According to r²SCAN + SOC, MgBa2Sb2 [Cmc21] has an energy separation between the VBM and the split-off band of 0.42 eV, a spin-splitting energy ΔE (VB) of 8 meV, a valence-band spin-splitting strength αv of 0.28 eV Å, a conduction-band spin splitting of 0.00 meV and a spin-splitting parameter α of the conduction band of 0.15 eV Å.
According to r²SCAN + SOC, Sr2GaTaO6 [Fm-3m] has an energy separation between the VBM and the split-off band of 0.018 eV, a spin-splitting energy ΔE (VB) of 0.00 meV, a valence-band spin-splitting strength αv of 0.00 eV Å, a CB split-off energy of 0.35 eV and a conduction-band spin splitting of 0.00 meV.